We ran r2SCAN+U on WLaSrBaO6 [P222] and found that its net moment is 0.00 μB/formula unit.
We ran PBE0 on OsF2I2 [Cmmm] and found that its total spin moment is 0.00 μB per formula unit.
When CoMnSr2O6 [P4/mmm] is calculated with PBE (remark: other calculations of this phase find no net moment), the magnetic moment is 5.45 μB per formula unit.
When K2CdTe2 [Immm] is calculated with r2SCAN+rVV10, the magnetic moment per formula unit is 0.00 μB.
We ran r2SCAN on AlNiGe2 [P-3m1] and found that its magnetic moment is 0.00 μB per formula unit.
We ran r2SCANh on Fe3O4 [Pmma] and found that its net moment is 4.00 μB/formula unit.
When ScGdO3 [P-3m1] is calculated with r2SCAN (remark: another spin order may be lower), the magnetic moment is 7.0 μB per formula unit.
We ran HISS on Cu7Nb [Fm-3m] and found that its magnetic moment is 2.66 μB per formula unit.
When MgMn3Te4 [Fdd2] is calculated with r2SCAN+rVV10, the magnetic moment is 0.00 μB/formula unit.
When TlSbTe2 [P-1] is calculated with r2SCAN+rVV10, the magnetic moment is 0.00 μB per formula unit.
We ran optB86b-vdW on SnI2Cl6 [C2/m] and found that its total magnetic moment per formula unit is 0.00 μB.
When Tl2Pt [I4/mcm] is calculated with PBE, the magnetic moment is 0.00 μB per formula unit.
We ran PBEsol on Ni2Co [C2/m] and found that its net magnetic moment is 2.91 μB per formula unit.
When Mn5Cd2Te7 [R3m] is calculated with HSE06 (remark: not the ground state), the magnetic moment per formula unit is 25.00 μB.
When BiBaO2Cl [P4/mmm] is calculated with r2SCAN+rVV10, the total magnetization per formula unit is 0.00 Bohr magnetons.
When CsGeF3 [R3m] is calculated with r2SCAN, the magnetic moment is 0.00 μB/formula unit.